ordered Ga0.5Al0.5As (Pmc2_1, #26) was studied in HSE12s, where its calculated minimum direct band gap equals 1.926 eV.

Within M05-2X, CsNa2As (Pmmn) is found to have a calculated minimum direct band gap of 2.646 eV.

Within DD-r²SCANH, HOSeY (P2_1/m, #11) (-4.5% biaxial strain in the (001) plane) is found to have a calculated minimum direct band gap of 4.050 eV.

Within HSE12s, AlBNP (P3m1, #156) (-1.5% biaxial strain in the (0001) plane) is found to have a calculated minimum direct band gap of 2.273 eV.